According to r2SCAN+rVV10, BaTe₄Cl₆ in No. 2 has an electrons per atom (filled shells, Ba 5p) of 6.0, a band centre from the valence band top (filled shells, Ba 5p) of -12.00 eV, an electrons per atom (filled shells, Te 5s) of 1.9, a band centre from the valence band top (filled shells, Te 5s) of -10.65 eV, an electrons per atom (filled shells, Te 5p) of 3.6 and an electrons per atom (filled shells, Cl 3p) of 5.6.

According to r2SCAN, the technetium phosphide TcP₄ in No. 61 has an energy above hull of 0.0 meV/atom, a cohesive energy of 4.45 eV/atom and a density of 4.68 g/cm³. In the lab, it shows a density of 4.75 g/cm³ (r (orthorhombic), 298 K, X-ray density).

According to r2SCAN+rVV10, amorphous Ge₇As₂₅Sb₆Te₆₂ (at.%) (remark: a learned potential made the glass; this method failed its lab check; its conductivities tend to be low) has a Allen-Feldman thermal conductivity (600 K) of 0.136 W/(m K).

According to r2SCAN+U, the titanium tantalum oxide TiTaO₄ in No. 35 has a largest spin moment within a sphere of 0.68 μB.

According to r2SCAN, a (210) slab of cubic perovskite SrZrO₃ (ZrO₂ termination above SrO and, on the other side, SrO termination above ZrO₂) has a mean surface energy of 1.30 J/m², a filled surface states above valence top of 0.28 eV, an empty surface states below conduction bottom of 0.72 eV and a mean tensile surface stress averaged over directions of 2.0 N/m.

According to r2SCAN, Y₂Ru₂Ge₂C in No. 12 has a resistivity times mean free path along worst axis of 27.8 ×10⁻¹⁶ Ω m².

At the r2SCAN+rVV10 level, CsCd4P3 in P4/mmm (at 300 K) shows a lattice thermal conductivity (a) of 1.8 W/(m K), a lattice thermal conductivity (b) of 1.8 W/(m K) and a lattice thermal conductivity (c) of 0.64 W/(m K).

At the r2SCAN level, the lanthanum ruthenium rhodium arsenide La₂RuRh₃As₄ in No. 115 shows a unscreened plasma energy of free electrons of 3.21 eV, a least unscreened plasma energy over polarisations of 1.81 eV, a lowest plasmon of 16.83 eV, a sunlight absorbed by an opaque piece of 48 %, a daylight through a 10 nm film of 29 % and a width of hyperbolic range of 0.00 eV.

According to HSE06, the dysprosium cadmium germanide Dy₂CdGe₂ in No. 127 has a undoped conductivity over relaxation time (300 K) of 200 ×10¹⁸ per Ω m s, a undoped conductivity over relaxation time (600 K) of 200 ×10¹⁸ per Ω m s and a undoped conductivity over relaxation time (900 K) of 200 ×10¹⁸ per Ω m s.

According to vdW-DF-C09, CaSnO3 in R-3 has an energy of formation of -2.49 eV/atom.

According to r2SCAN+U, the barium cobalt oxide Ba₂CoO₄ in No. 63 has a field gradient Vzz (Ba) of 6.35 ×10²¹ V/m², a field gradient's asymmetry (Ba) of 0.86, a quadrupole coupling size (Ba) of 36.2 MHz, a highest NQR line (Ba) of 20.2 MHz, a field gradient Vzz (Co) of -4.95 ×10²¹ V/m² and a field gradient's asymmetry (Co) of 0.42.

According to r2SCAN, La₅Co₂Zn₂ intermetallic in No. 64 has an interband ε2 (0.5 eV) of 86, an interband ε2 (0.75 eV) of 63, an interband ε2 (1 eV) of 49, an interband ε2 (1.25 eV) of 38, an interband ε2 (1.5 eV) of 31 and an interband ε2 (2 eV) of 23.

According to r2SCAN, a (001) slab of potassium zinc fluoride K₃Zn₂F₇ in No. 139 (F termination above K, from the bulk band edges) has a surface electron affinity of 0.71 eV.

According to r2SCAN, CaCuSn intermetallic in No. 62 has an interband ε2 (0.5 eV) of 28, an interband ε2 (0.75 eV) of 22, an interband ε2 (1 eV) of 19, an interband ε2 (1.25 eV) of 12, an interband ε2 (1.5 eV) of 11 and an interband ε2 (2 eV) of 17.

According to r2SCAN, the lanthanum platinum aluminum germanide La₃PtAl₃Ge₂ in No. 189 has a quadrupole coupling size (Al) of 6.68 MHz, a highest NQR line (Al) of 2.00 MHz, a field gradient Vzz (Ge) of -15.3 ×10²¹ V/m², a field gradient's asymmetry (Ge) of 0.00, a quadrupole coupling size (Ge) of 72.3 MHz and a highest NQR line (Ge) of 12.0 MHz.

At the r2SCAN+rVV10 level, a (210) slab of barium zirconium sulfide Ba₆ZrS₈ in No. 225 (S termination above Ba₄S₂ and, on the other side, S termination above Ba₂ZrS₂) shows a mean surface energy of 0.62 J/m², a filled surface states above valence top of 0.51 eV and a mean tensile surface stress averaged over directions of 0.3 N/m.

According to PET-MAD-S 1.6 (machine-learned potential), the lanthanum scandium nitride LaSc₅N₆ in No. 164 has a bulk modulus of 173 GPa.

According to r2SCAN, Ni₃AuSn₆ intermetallic in No. 166 has a bulk modulus of 96 GPa.

At the PET-MAD-S 1.6+D3(BJ) (machine-learned potential) level, the radium barium oxide Ra₃BaO₄ in No. 65 shows a lowest optical phonon at the zone centre (negative if imaginary) of -74.73 cm⁻¹.

According to r2SCAN, BaTiGeO5 in C2/c has a hole mass (at 6° from the normal to the bc plane) of 2.4 m_e, a hole mass (at 6° from c) of 4.5 m_e and a hole mass (along b) of 9.8 m_e.

According to r2SCAN, CaNiGeSi in No. 63 has a field gradient Vzz (Ca) of 1.41 ×10²¹ V/m², a field gradient's asymmetry (Ca) of 0.52, a quadrupole coupling size (Ca) of 1.39 MHz, a highest NQR line (Ca) of 0.290 MHz, a field gradient Vzz (Ni) of 1.48 ×10²¹ V/m² and a field gradient's asymmetry (Ni) of 0.75.

According to r2SCAN, SrPdAu in Imma has an energy of formation of -0.71 eV/atom.

According to HSE06 + spin-orbit coupling, p-type transport in α-cristobalite AlPO₄ has a Seebeck coefficient at 600 K (doping 1e+18 per cm³) of 776 μV/K, a Seebeck coefficient at 600 K (doping 1e+19 per cm³) of 578 μV/K, a Seebeck coefficient at 600 K (doping 1e+20 per cm³) of 383 μV/K and a Seebeck coefficient at 600 K (doping 1e+21 per cm³) of 207 μV/K.

At the r2SCAN level, the barium tungsten nitride BaWN₃ in No. 14 shows a volume of 16.8 Å³/atom.